Q: What does DFT-r2SCAN give for ScCr2Zn (P4mm, #99)?
A: The volume of the unit cell is 253.1 Å³ and the number of atoms in the cell is 16.